First-principles data

Calculations on Nb4InC2O (P-6m2, hexagonal) with DFT (r2SCAN) yield an electronic density of states at the Fermi level N(EF) of 0.35 per eV per atom.
With r2SCAN+rVV10, we obtain for Mg2In5Bi5 (C2/m, monoclinic) a L* value of 87, a CIELAB a* of 0.00, a b* value of 0.00 and a C* (CIELAB color) of 1.
With HSE06 + spin-orbit coupling, we obtain for negative charge carriers (e⁻) in SbAsTeSe2 (R3m, rhombohedral) a highest power factor normalised by the relaxation time at 300 K with a Seebeck coefficient of magnitude no less than 100 microvolts per K of 1.6 ×10¹⁰ W/(m K² s) and a highest power factor normalised by the relaxation time at 600 K with a Seebeck coefficient of magnitude no less than 100 microvolts per K of 14 ×10¹⁰ W/(m K² s).
With r2SCAN+rVV10, we obtain for FrReBr6 (C2/c, monoclinic) a magnitude of ms(Re) with SOC of 1.36 μB and a net spin magnetisation including spin-orbit coupling of 1.95 μB per formula unit.
With RPA+ on HSE06's orbitals, we obtain for Ag migration by the interstitial mechanism in HfSiO4 (zircon-type, charge 0, unpaired electrons: 1) (remark: The program warned of lost_moment; this method missed its lab check) an energy barrier to migration along [0 0 1] of 0.07 eV.
With DFT-PBEsol, we obtain for HfGeS2 (R-3m, rhombohedral) a minimum optical phonon frequency ω_min at the Γ point (imaginary modes negative) of 41.55 1/cm.
With r2SCAN+rVV10, we obtain for the (210) surface of InTe-II a WF of 4.4 eV.
With DFT (r2SCAN), we obtain for CsHS2O6F2 (C2/c) an energy above the ground-state hull of 0.0 meV atom⁻¹, a cohesive energy (E_coh) of 4.01 eV atom⁻¹ and a density ρ of 2.88 g cm⁻³.
With DFT (r2SCAN), we obtain for CeGdZn2As2O2 (P4mm, tetragonal) a calculated minimum direct band gap of 0.15 eV.
With r2SCAN+SOC, we obtain for a v_Pd^{×} center (site 1 of 3) in Pt3Pd5 (R-3m, rhombohedral) (32-atom supercell, Pt-rich conditions) (remark: doubtful: it includes the strain energy of another functional's geometry) an E_form of 1.0 eV.
With SevenNet-0 (machine-learned potential), we obtain for L12 TiIr3 (Pm-3m, cubic) a minimum optical phonon frequency ω_min at the Γ point (imaginary modes negative) of 73.07 1/cm.
With DFT (r2SCAN), we obtain for AgZn2AlSe4 (I-42m, tetragonal) (remark: signs depend on the cell's orientation) a SHG tensor component d14 of -18.9 pm/V.
With SCAN, we obtain for InCuSe2 (R-3m, rhombohedral) a calculated energy gap of 0.5 eV. Measurements on InCuSe2 (chalcopyrite, I-42d) find a band gap of 1.02 eV (approximate).
Calculations on BaCa5 (P-62m) with DFT (r2SCAN) yield a net magnetization of 0.0 μB per atom.
Calculations on the (112) surface of UIrGa5 (P4/mmm, tetragonal) (terminated by 2 Ga over UIrGa) with DFT (r2SCAN) yield a direction-averaged surface stress (tensile positive) of 1.4 N/m.
With r2SCAN+U, we obtain for gamma-MnO2 (C2/m, monoclinic) a B/G of 2.19, a longitudinal acoustic velocity of 7.73 km/s, a shear wave velocity of 4.12 km/s, a vm of 4.60 km/s, a Debye characteristic temperature of 643 K and a minimum lattice contribution to the thermal conductivity of 2.0 W/(m K).